| Formula | Space group | Method | Result |
|---|---|---|---|
| hexagonal La₃ZnAlS₇ | P6₃, #173 | r²SCAN | unit cell volume 559.7 Å³; number of formula units Z 2 |
| tetragonal Sr₂BiTaO₆ | P4/mmm, #123 | GGA-PBE | unit cell volume 156.6 Å³; number of formula units Z 1 |
| InAlSb2 | P3m1 | r²SCAN+rVV10 | unit cell volume 127.7 Å³; number of formula units Z 1; volume per atom 31.93 Å³ |
| tetragonal BaCaHf₂O₆ | P4/mmm, #123 | GGA-PBE | unit cell volume (10 atoms) 142.0 Å³ |
| orthorhombic Ca₂YAg₃ | Cmmm, #65 | r²SCAN | unit cell volume 293.8 Å³; number of formula units Z 2 |
| monoclinic TiMo₇ | C2/m, #12 | RPBE | unit cell volume 256.8 Å³; number of formula units Z 2; volume per atom 16.05 Å³ |
| B4 MgSe | - | LDA | unit cell volume 101.2 Å³; number of formula units Z 2 |
| trigonal Cs₄Cu₆O₅ | P31m, #157 | r²SCAN+U | unit cell volume 356.4 Å³; number of atoms in the cell 15 |
| rhombohedral In₂Ga₃NAs₄ | R3m, #160 | PET-MAD-S 1.6 (machine-learned potential) | unit cell volume (hexagonal axes, Z = 3) 668.7 Å³ |
| Ni2ZrSn | Fm-3m | HSEsol | unit cell volume (Z = 4) 238.1 Å³; volume per atom 14.88 Å³ |
| Ta2SnO6 | C2/c | PBEsol0+SOC | unit cell volume 454.8 Å³; number of atoms in the cell 36 |
| Sr2ZnSi3 | Cm | GGA-PBEsol | unit cell volume (12 atoms) 260.0 Å³ |